Li2CO3 (space group C2/m); DFT (PBEsol); unit-cell volume (24 atoms): 212.9 Å³
BeAl2O4 (space group Fd-3m); r2SCAN+rVV10; unit-cell volume: 453.0 Å³; number of atoms in the cell: 56